Simulation summary

Calculations on KI (Fm-3m) with PBEsol yield a unit cell volume of 345.0 Å³ and a number of formula units Z of 4.

With r2SCAN, we obtain for RbKAgMgF6 (#99) a conventional cell volume (10 atoms) of 148.3 Å³.

With HSEsol, we obtain for GeSb3 (#166) a cell volume (hexagonal axes) of 662.9 Å³ and a number of formula units Z of 6.

Calculations on ThVO4Cl (#12) with r2SCAN+rVV10 yield a cell volume V (28 atoms) of 483.6 Å³.

Calculations on CuAu6In2 (P42/mnm) with r2SCAN yield a volume of the conventional unit cell (Z = 2) of 317.3 Å³.

Calculations on NaNbTe2 (#194) with r2SCAN+rVV10 yield a volume of the unit cell of 200.8 Å³ and a number of formula units Z of 2.

Calculations on CdHg2ZnTe4 (#82) with SG4 yield a conventional cell volume (16 atoms) of 522.0 Å³.

With HSE06, we obtain for BaPbAl4O8 (#44) a unit-cell volume (Z = 2) of 394.0 Å³.

Calculations on ZrPdGeSi (#31) with r2SCAN+SOC yield a unit cell volume (8 atoms) of 132.7 Å³ and a volume per atom of 16.59 Å³.

With WC, we obtain for Y2GeSiO7 (Cm) a unit cell volume (Z = 2) of 296.9 Å³ and a volume per atom of 13.50 Å³.

With r2SCAN, we obtain for Mg5Ag4Zn2 (P-1) a unit cell volume of 195.2 Å³ and a number of atoms in the cell of 11.

Calculations on Ni2CuIn (#123) with OFR2 yield a volume of the unit cell of 51.10 Å³, a number of formula units Z of 1 and a volume per atom of 12.78 Å³.

With B3LYP+SOC, we obtain for BaN3Cl (P21/m) a unit cell volume (Z = 2) of 205.4 Å³ and a volume per atom of 20.54 Å³.

With r2SCAN, we obtain for Zr2TiCu (P4/mmm) a volume of the conventional unit cell of 74.97 Å³ and a number of atoms in the cell of 4.

With r2SCAN, we obtain for Hf2Si3C3Sn2 (R3m) a cell volume V (hexagonal axes) of 490.5 Å³ and a number of atoms in the cell of 30.

Calculations on Hf2Si (I4/mcm) with HSE06 yield a unit-cell volume of 224.1 Å³ and a number of formula units Z of 4.

Calculations on GeSi3 (#12) with GFN1-xTB (tight binding) yield a unit cell volume of 360.5 Å³ and a number of formula units Z of 4.

With PET-OMAD-S (machine-learned potential), we obtain for LaAg4In (#65) a cell volume V of 255.0 Å³, a number of atoms in the cell of 12 and a volume per atom of 21.25 Å³.

Calculations on Bi5NiPd10Te7 (#156) with r2SCAN yield a volume of the conventional unit cell (23 atoms) of 514.3 Å³.

Calculations on Zn4Te2SeS (#111) with PBE+D3 yield a cell volume (8 atoms) of 195.8 Å³.

Calculations on fluorite-type cobalt disilicide (#225) with PBEsol yield a unit cell volume (Z = 4) of 149.9 Å³ and a volume per atom of 12.49 Å³.

Calculations on Ca2Al3Ge (R-3m) with r2SCAN yield a unit cell volume (hexagonal axes, Z = 3) of 371.0 Å³.

With r2SCAN, we obtain for Y6B (R-3) a volume of the unit cell (hexagonal axes, Z = 3) of 650.2 Å³ and a volume per atom of 30.96 Å³.

Calculations on LuTi2Ga4 (I4/mmm) with r2SCAN+SOC yield a volume of the conventional unit cell (Z = 2) of 239.8 Å³ and a volume per atom of 17.13 Å³.